First-principles data

- Nb5S2 (space group I4/mmm), (110) surface plane, 11.8 Å film: r2SCAN+rVV10 γ_surf 1.85 J/m^2
- HfScY2La3BaO12 (space group P1), (1-12) surface plane: r2SCAN γ_surf 1.23 J/m^2